First-principles data

## Mn5Rh6In (Immm)
r²SCAN results
electrons per atom (filled shells, In 5p): 2.3
band centre from the Fermi level (filled shells, In 5p): -3.63 eV

## GaAsO4 (gallium orthoarsenate) (C2/m)
r²SCAN results
mean distance from the As site to its 4 nearest neighbours: 1.807 Å

## CuK2Se4Ta (Fddd)
r2SCAN+rVV10 results
mean on site force constant (K): 20 N/m
mean on site force constant (Cu): 76 N/m
mean on site force constant (Ta): 391 N/m
mean on site force constant (Se): 127 N/m

## TlSrFeCl5 (C2/c)
r2SCAN+U+rVV10 results
sizes of spin moments (with spin-orbit coupling, Fe): 3.52 μB
net spin moment (with spin-orbit coupling): 4.00 μB per formula unit